smirnite (Bi2O2(TeO3)), O_{i}
functional: r2SCAN+rVV10 with HSE06 band edges
remark: further charges may be stable
no-phonon line energy for hole trapping by the defect in charge state -2: 1.72 eV
reorganization energy for hole capture by the q = -2 defect: 0.90 eV
average phonon energy for hole capture in charge state -2: 28 meV
classical barrier ΔE_b for non-radiative hole capture in the -2 charge state: 0.19 eV
E_em (radiative h⁺ capture, initial charge -2): 0.82 eV
luminescence band width at room temperature for capture of a hole by the defect with charge -2: 0.53 eV

arsenopyrite-type RuSbTe, v_{Ru}
functional: r2SCAN with HSE06 band edges
remark: further charges may be stable
zero-phonon line energy E_ZPL for capture of an electron by the defect with charge +1: 0.56 eV
reorganisation energy λ for electron capture by a centre of charge +1: 0.08 eV
photoluminescence peak energy for radiative recombination of a conduction-band electron with the defect in charge state +1: 0.47 eV
emission linewidth at room temperature for electron capture by the +1 charge state: 0.15 eV